WNi2Ir (space group Pmmn) by r²SCAN => E_hull 66 meV/atom, cohesion energy 6.25 eV per atom, DOS(EF) 0.75 per eV per atom, bare linear specific-heat coefficient γb 7.08 mJ/(mol K²), density 16.18 g/cm³, ΔEf with SOC -0.147 eV per atom
orthorhombic AuIn₅Pd₆ (space group Immm) by r²SCAN => E_hull 8 meV/atom, cohesion energy 3.87 eV per atom, DOS(EF) 0.34 per eV per atom, bare linear specific-heat coefficient γb 9.6 mJ/(mol K²), density 11.35 g/cm³, ΔEf with SOC -0.530 eV per atom
hexagonal Nb₃RuS₆ (space group P6₃22) by r²SCAN => E_hull 0.0 meV/atom, cohesion energy 5.52 eV per atom, DOS(EF) 0.26 per eV per atom, bare linear specific-heat coefficient γb 6.0 mJ/(mol K²), density 5.49 g/cm³
monoclinic Pd₂Y₃Zn₄ (space group C2/m) by r²SCAN => E_hull 44 meV/atom, cohesion energy 3.56 eV per atom, DOS(EF) 0.66 per eV per atom, bare linear specific-heat coefficient γb 13.95 mJ/(mol K²), density 6.89 g/cm³
cubic FeIrNb₆ (space group Pm3̄) by r²SCAN => E_hull 11 meV/atom, cohesion energy 6.54 eV per atom, DOS(EF) 0.84 per eV per atom, bare linear specific-heat coefficient γb 15.92 mJ/(mol K²), density 9.92 g/cm³, ΔEf with SOC -0.247 eV per atom
monoclinic Ag₁₁AlCa (space group C2/m) by r²SCAN => E_hull 15 meV/atom, cohesion energy 2.95 eV per atom, DOS(EF) 0.29 per eV per atom, bare linear specific-heat coefficient γb 9.0 mJ/(mol K²), density 8.58 g/cm³
Ni5Zn6 (space group Immm) by r²SCAN => E_hull 36 meV/atom, cohesion energy 3.13 eV per atom, DOS(EF) 0.46 per eV per atom, bare linear specific-heat coefficient γb 11.9 mJ/(mol K²), density 8.44 g/cm³
tetragonal AlNi₆W (space group P4/mmm) by r²SCAN => E_hull 24 meV/atom, cohesion energy 5.16 eV per atom, DOS(EF) 0.78 per eV per atom, bare linear specific-heat coefficient γb 14.72 mJ/(mol K²), density 10.35 g/cm³, ΔEf with SOC -0.227 eV per atom
orthorhombic AgCu₇ (space group Pmmm) by r²SCAN => E_hull 50 meV/atom, cohesion energy 3.72 eV per atom, DOS(EF) 0.27 per eV per atom, bare linear specific-heat coefficient γb 5.12 mJ/(mol K²), density 9.39 g/cm³
hexagonal AcAgHg (space group P6̄m2) by r²SCAN => E_hull 0.0 meV/atom, cohesion energy 2.76 eV per atom, DOS(EF) 0.56 per eV per atom, bare linear specific-heat coefficient γb 3.93 mJ/(mol K²), density 10.64 g/cm³, ΔEf with SOC -0.508 eV per atom
monoclinic La₆PS₃Se₂ (space group C2/m) by r2SCAN+rVV10 => E_hull 10 meV/atom, cohesion energy 5.95 eV per atom, DOS(EF) 0.50 per eV per atom, bare linear specific-heat coefficient γb 14.0 mJ/(mol K²), density 5.83 g/cm³
monoclinic As₂Cu₃Sr (space group C2/m) by r²SCAN => E_hull 5 meV/atom, cohesion energy 3.71 eV per atom, DOS(EF) 0.28 per eV per atom, bare linear specific-heat coefficient γb 3.90 mJ/(mol K²), density 6.62 g/cm³
orthorhombic LaPaS₃ (space group Pnma) by r²SCAN => E_hull 22 meV/atom, cohesion energy 6.04 eV per atom, DOS(EF) 0.13 per eV per atom, bare linear specific-heat coefficient γb 1.50 mJ/(mol K²), density 6.48 g/cm³, ΔEf with SOC -2.200 eV per atom
trigonal CsO₈TeV₂ (space group P3̄) by r²SCAN => E_hull 63 meV/atom, cohesion energy 4.97 eV per atom, DOS(EF) 0.34 per eV per atom, bare linear specific-heat coefficient γb 9.6 mJ/(mol K²), density 3.87 g/cm³, ΔEf with SOC -2.043 eV per atom
tetragonal Al₄Fe₅Ta (space group P4/mmm) by r²SCAN => E_hull 89 meV/atom, cohesion energy 4.75 eV per atom, DOS(EF) 0.36 per eV per atom, bare linear specific-heat coefficient γb 8.4 mJ/(mol K²), density 7.39 g/cm³, ΔEf with SOC -0.185 eV per atom
cubic Be₁₃Np (space group Fm3̄c) by r²SCAN => E_hull 0.0 meV/atom, cohesion energy 3.99 eV per atom, DOS(EF) 0.17 per eV per atom, bare linear specific-heat coefficient γb 5.7 mJ/(mol K²), density 4.38 g/cm³, ΔEf with SOC -0.146 eV per atom [measured: Sommerfeld coefficient = 900 mJ/(mol K²), density = 4.347 g/cm³ (X-ray density)]
tetragonal IrPdSn₄ (space group P4/mmm) by r²SCAN => E_hull 0.0 meV/atom, cohesion energy 4.36 eV per atom, DOS(EF) 0.31 per eV per atom, bare linear specific-heat coefficient γb 4.32 mJ/(mol K²), density 9.75 g/cm³, ΔEf with SOC -0.309 eV per atom
orthorhombic Ba₂Ga₃Pt (space group Pmm2) by r²SCAN => E_hull 70 meV/atom, cohesion energy 3.72 eV per atom, DOS(EF) 0.45 per eV per atom, bare linear specific-heat coefficient γb 6.30 mJ/(mol K²), density 6.79 g/cm³, ΔEf with SOC -0.667 eV per atom
monoclinic As₄MoTa (space group Cm) by r²SCAN => E_hull 30 meV/atom, cohesion energy 4.55 eV per atom, DOS(EF) 0.46 per eV per atom, bare linear specific-heat coefficient γb 6.48 mJ/(mol K²), density 9.09 g/cm³, ΔEf with SOC -0.371 eV per atom
tetragonal AuIn₃Pt₄Sr₂ (space group P4̄m2) by r²SCAN => E_hull 70 meV/atom, cohesion energy 4.42 eV per atom, DOS(EF) 0.40 per eV per atom, bare linear specific-heat coefficient γb 9.4 mJ/(mol K²), density 11.1 g/cm³, ΔEf with SOC -0.692 eV per atom
tetragonal AuIn₂PdSr (space group P4/nmm) by r²SCAN => E_hull 21 meV/atom, cohesion energy 3.48 eV per atom, DOS(EF) 0.45 per eV per atom, bare linear specific-heat coefficient γb 5.30 mJ/(mol K²), density 8.50 g/cm³, ΔEf with SOC -0.668 eV per atom
tetragonal ordered Ba₀.₅Sr₀.₅Zn (space group P4/mmm) by r²SCAN => E_hull 50 meV/atom, cohesion energy 1.85 eV per atom, DOS(EF) 0.66 per eV per atom, bare linear specific-heat coefficient γb 3.08 mJ/(mol K²), density 4.69 g/cm³
La6Ir2AsSe3 (space group C2/m) by r2SCAN+rVV10 => E_hull 19 meV/atom, cohesion energy 6.01 eV per atom, DOS(EF) 0.40 per eV per atom, bare linear specific-heat coefficient γb 11.4 mJ/(mol K²), density 7.53 g/cm³, ΔEf with SOC -1.680 eV per atom
tetragonal Bi₃Pd₁₂Si (space group P4/mmm) by r²SCAN => E_hull 83 meV/atom, cohesion energy 4.04 eV per atom, DOS(EF) 0.69 per eV per atom, bare linear specific-heat coefficient γb 26.1 mJ/(mol K²), density 12.14 g/cm³, ΔEf with SOC -0.210 eV per atom
orthorhombic FeScZr₂ (space group Imm2) by r²SCAN => E_hull 119 meV/atom, cohesion energy 4.99 eV per atom, DOS(EF) 0.68 per eV per atom, bare linear specific-heat coefficient γb 6.44 mJ/(mol K²), density 5.93 g/cm³
monoclinic Ga₃Pd₅Pt₂ (space group C2/m) by r²SCAN => E_hull 2 meV/atom, cohesion energy 4.62 eV per atom, DOS(EF) 0.28 per eV per atom, bare linear specific-heat coefficient γb 6.6 mJ/(mol K²), density 12.75 g/cm³, ΔEf with SOC -0.571 eV per atom
tetragonal AlB₂Co₅Mg₂ (space group P4/mbm) by r²SCAN => E_hull 19 meV/atom, cohesion energy 4.52 eV per atom, DOS(EF) 0.40 per eV per atom, bare linear specific-heat coefficient γb 9.5 mJ/(mol K²), density 6.18 g/cm³
tetragonal Ag₃Al₄AuY₂ (space group P4̄m2) by r²SCAN => E_hull 66 meV/atom, cohesion energy 3.90 eV per atom, DOS(EF) 0.46 per eV per atom, bare linear specific-heat coefficient γb 10.7 mJ/(mol K²), density 6.79 g/cm³, ΔEf with SOC -0.450 eV per atom
cubic AgSbSn (space group F4̄3m) by r2SCAN+rVV10 => E_hull 132 meV/atom, cohesion energy 3.02 eV per atom, DOS(EF) 0.22 per eV per atom, bare linear specific-heat coefficient γb 1.59 mJ/(mol K²), density 7.46 g/cm³, ΔEf with SOC 0.126 eV per atom
zircon-type CrEuO₄ by r²SCAN => E_hull 0.0 meV/atom, cohesion energy 5.46 eV per atom, DOS(EF) 0.58 per eV per atom, bare linear specific-heat coefficient γb 8.22 mJ/(mol K²), density 5.20 g/cm³
orthorhombic CuFe₃ (space group Cmmm) by r²SCAN => E_hull 50 meV/atom, cohesion energy 4.42 eV per atom, DOS(EF) 0.45 per eV per atom, bare linear specific-heat coefficient γb 4.28 mJ/(mol K²), density 8.18 g/cm³
HfZrBi4 (space group P2/m) by r2SCAN+rVV10 => E_hull 147 meV/atom, cohesion energy 3.96 eV per atom, DOS(EF) 0.36 per eV per atom, bare linear specific-heat coefficient γb 5.10 mJ/(mol K²), density 10.7 g/cm³, ΔEf with SOC -0.138 eV per atom